| crystal | space group | theory | nearest neighbours (Pt–In) [Å] | nearest neighbours (Ag–In) [Å] | nearest neighbours (Ba–Pt) [Å] |
|---|---|---|---|---|---|
| BaPtAgIn | R3m | r2SCAN meta-GGA | 2.74 | 2.84 | 3.28 |